{"formula": "YIrP", "sg": "P6_3/mmc", "xc": "r²SCAN", "hyperbolic spectral bandwidth Δ(ħω) [eV]": 0.12, "average interband ε₂ between 800 and 2500 nm": 19}
{"formula": "Ti3LiAl2", "sg": "Cmmm", "xc": "GGA-PBEsol", "softest optical mode frequency at q = 0 (negative if unstable) [cm^-1]": 189.1, "λ": 0.373, "electron mean free path (EMFP) at 300 K [nm]": 3.705}
{"formula": "InGa6P7", "sg": "Imm2", "case": "+0.8% biaxial strain in the (001) plane", "xc": "r²SCAN", "softest optical mode frequency at q = 0 (negative if unstable) [cm^-1]": 61.54, "relative permittivity εr (electronic contribution, averaged over directions)": 9.525, "mean long-wavelength refractive index": 3.086}
{"formula": "Mn3Se4", "sg": "P63/m", "case": "spins ferromagnetic", "xc": "SCAN", "calculated VBM–CBM gap [eV]": 0.00}
{"formula": "NaTb(SO4)2·H2O", "sg": "P3121", "case": "(10-10) surface, ending in half a plane of H over half a plane of H, O (out of OH) and O, from the bulk band edges", "xc": "r²SCAN", "remark": "4f levels left out", "surface EA [eV]": 0.57}
{"formula": "Y2CoGe3", "sg": "Pmm2", "xc": "r²SCAN", "electric field gradient (EFG) Vzz at cobalt nuclei [×10²¹ V/m²]": 9.22, "electric field gradient asymmetry η at the cobalt nucleus": 0.65, "absolute value of the nuclear quadrupole coupling constant of cobalt [MHz]": 93.7, "position of the highest-frequency peak in the cobalt NQR spectrum [MHz]": 19.2}
{"formula": "TiNbVAl", "sg": "F-43m", "xc": "r²SCAN", "ε1 at 633 nm": 6.7, "imaginary permittivity ε″ at 633 nm": 32}
{"formula": "BiIn2RuO8", "sg": "Cmmm", "xc": "r²SCAN", "a-axis hole mass mh,a [m_e]": 3.9, "hole effective mass along b [m_e]": 5.6, "effective hole mass along the crystallographic c axis [m_e]": 31}
{"formula": "(101) In2TiO3 surface", "sg": "Pnma", "case": "In termination above In and O", "xc": "r2SCAN+U", "γ_surf [J m-2]": 0.19}
{"formula": "(110) Ag3InAl2Se6 surface", "sg": "I-4", "case": "3 Se termination above Ag3In2Al, from the bulk band edges", "xc": "HSE", "surface EA [eV]": 4.43}
{"formula": "3C-SiC", "sg": "F-43m", "case": "temperature: 300", "measured": "thermal conductivity 4.9 W/(cm K) (β)", "xc": "HSE", "highest principal lattice thermal conductivity at 300 K from the Peierls–Boltzmann equation with the HSE06 hybrid functional [W m-1 K-1]": 517.82, "isotopically pure mean κL at 300 K (HSE06, BTE) [W m-1 K-1]": 615.14, "Γ_4ph/Γ_total of heat-carrying modes (300 K, BTE, HSE06) [%]": 1.3, "Λ at κ_cum/κL = 0.5 (HSE06 phonon BTE, 300 K) [nm]": 479.6, "κ_lat (a axis, 300 K, HSE06 BTE) [W m-1 K-1]": 517.82, "lattice thermal conductivity κb at 300 K from HSE06 BTE calculations [W m-1 K-1]": 517.82}
{"formula": "Cu8Au4In", "sg": "Pmm2", "xc": "r²SCAN", "L*": 86, "redness (a*)": 0.00, "CIE 1976 b* coordinate": 6, "C* value in CIELAB color space": 6}
{"formula": "YTa2Ru2", "sg": "I4/mmm", "xc": "r²SCAN", "Y 4d contribution to N(EF) in states per eV per Y atom": 0.68, "Ta 5d contribution to N(EF) in states per eV per Ta atom": 0.66, "Ru 4d contribution to N(EF) in states per eV per Ru atom": 0.32}
{"formula": "CsHgScCl6", "sg": "P312", "xc": "r2SCAN+rVV10", "electric field gradient (EFG) Vzz at cesium nuclei [×10²¹ V/m²]": -5.69, "electric field gradient asymmetry η at the cesium nucleus": 0.00, "absolute value of the nuclear quadrupole coupling constant of cesium [MHz]": 0.472, "position of the highest-frequency peak in the cesium NQR spectrum [MHz]": 0.101, "electric field gradient (EFG) Vzz at scandium nuclei [×10²¹ V/m²]": -0.42, "electric field gradient asymmetry η at the scandium nucleus": 0.00}
{"formula": "BiGeTe3", "sg": "P-31m", "xc": "r2SCAN+rVV10", "square root of the per-axis mean-square displacement (MSD) of Bi at 0 K [Å]": 0.040, "square root of the per-axis mean-square displacement (MSD) of Ge at 0 K [Å]": 0.045, "square root of the per-axis mean-square displacement (MSD) of Te at 0 K [Å]": 0.043}
{"formula": "Ta2Mo5", "sg": "R-3m", "xc": "r²SCAN", "N(EF) with SOC [per eV per atom]": 0.44}
{"formula": "K3Te2S", "sg": "P-62m", "xc": "r2SCAN+rVV10", "mean atomic volume [Å³/atom]": 37.6}
{"formula": "TmCuPb", "sg": "P6_3mc", "case": "electrons", "xc": "r2SCAN+SOC", "remark": "The undoped crystal's own electrons and holes change the coefficient by 10 μV/K or more up to 10²¹ per cm³ at 300 K, up to 10²¹ at 600 K and up to 10²¹ at 900 K, and the second set's often at heavier doping and lower temperature too. Those values hang on the overlap, and on giving electrons and holes the same relaxation time. r2SCAN can close a real gap. In the DFT code and without spin-orbit coupling, HSE06 gives these bands no gap", "S at carrier concentration 1e+18 cm⁻³ and T = 900 K [μV/K]": -33, "S at carrier concentration 1e+19 cm⁻³ and T = 900 K [μV/K]": -34, "S at carrier concentration 1e+20 cm⁻³ and T = 900 K [μV/K]": -35, "S at carrier concentration 1e+21 cm⁻³ and T = 900 K [μV/K]": -38}
{"formula": "(001) ZrAl3-type MnPd3 surface", "xc": "r²SCAN", "γ_surf [J m-2]": 1.72}
{"formula": "K2PbVCl6", "sg": "P-1", "xc": "r2SCAN+U+rVV10", "effective mass of holes at 3° to the b-axis [m_e]": 7.2, "m* of holes at 26° from the a-axis [m_e]": 18}
{"formula": "CsAgMoBr6", "sg": "C2", "xc": "r2SCAN+U+rVV10 shifted to the HSE06 gap", "refractive index extrapolated to infinite wavelength": 2.17, "high-frequency dielectric constant ε∞": 4.72, "n at 589 nm": 1.96, "static electronic birefringence": 0.430, "refractive-index anisotropy at 589 nm": 0.646, "direct absorption edge (α = 1 μm⁻¹) [eV]": 0.86}
{"formula": "Pt5Cu4Al", "sg": "P4/mmm", "xc": "r²SCAN", "unscreened Drude plasma energy [eV]": 4.65, "lowest of the three principal unscreened plasma energies [eV]": 4.43, "lowest plasmon energy [eV]": 18.66, "quasi-static Q_LSPR (−ε1/ε2) at 633 nm": 0.44, "solar absorptance of an opaque sample [%]": 35, "daylight transmittance of a 10 nm film [%]": 25}
{"formula": "CrCl3·6H2O", "sg": "C2/c", "xc": "r2SCAN+U+rVV10", "K/μ": 2.74, "longitudinal wave velocity [km/s]": 4.16, "shear wave velocity [km/s]": 2.06, "average speed of sound [km/s]": 2.32, "Debye temperature [K]": 317, "minimum phonon thermal conductivity [W m-1 K-1]": 0.98}
{"formula": "ZrSiO4", "sg": "I41/amd", "case": "W substituting for Zr, 1 in 8", "xc": "r2SCAN+rVV10", "cell spin magnetic moment [μB]": 2, "maximum local spin moment [μB]": 1.191}
{"formula": "lanthanum metaborate (LaB3O6)", "sg": "C2/c", "xc": "r²SCAN", "avg. Bader vol. (La) [Å^3]": 17.4, "avg. Bader vol. (B) [Å^3]": 1.4, "avg. Bader vol. (O) [Å^3]": 14.0}
{"formula": "a-SiAsTeSe (atomic ratio Si:As:Te:Se = 14:38:11:37)", "xc": "a learned potential", "mass per unit volume [g/cc]": 3.991, "atomic number density [atoms/nm³]": 31.758, "⟨CN⟩": 2.678}
{"formula": "CdHgZn6Se8", "sg": "P3m1", "xc": "r²SCAN", "remark": "doubtful", "Tr(κL)/3 at 300 K [W m-1 K-1]": 2.540, "κph ∥ c at 300 K [W m-1 K-1]": 0.940, "lattice thermal conductivity (κxx + κyy + κzz)/3 at 300 K with one isotope per element [W m-1 K-1]": 2.652}
{"formula": "PaBr4F", "sg": "I4/m", "xc": "r2SCAN+rVV10", "formation energy [eV atom⁻¹]": -2.04}
{"formula": "Lu5Se4S", "sg": "I4/mmm", "case": "-2% biaxial strain in the (001) plane", "xc": "GGA-PBEsol", "N(E) within ~0.2 eV of EF [states/eV per atom]": 0.336, "half-trace of the in-plane stress tensor (compression negative) [GPa]": -4.355}
{"formula": "InGa2AlP4", "sg": "I-4", "xc": "r2SCAN+D3(BJ)", "calculated VBM–CBM gap [eV]": 1.96}
{"formula": "Cr2Fe5Pd3", "sg": "P2/m", "xc": "GGA-PBEsol", "remark": "doubtful", "magnetization M [Bohr magnetons per atom]": 0.87}
{"formula": "C26H22CuN8O12", "sg": "P-1", "xc": "HSE", "magnitude of the largest Cu magnetic moment within atomic spheres [μB]": 0.73}